According to DFT-r2SCAN, RbKZnH4 (rubidium potassium zinc hydride) (space group No. 63) has a mean Bader charge on rubidium atoms of 0.81 e, a mean Bader charge on potassium atoms of 0.82 e, a mean Bader charge on zinc atoms of 0.61 e and a mean Bader charge on hydrogen atoms of -0.56 e.
At the r²SCAN with HSE06 band edges level, chlorine incorporated on the sulfur sublattice in Sr3B2S6 (space group No. 15) (on the 8f position with (x, y, z) = (0.22, 0.31, 0.78)) shows a (+1/0) donor level above the valence band of 2.20 eV and a donor ionization energy (+1/0) of 1.10 eV.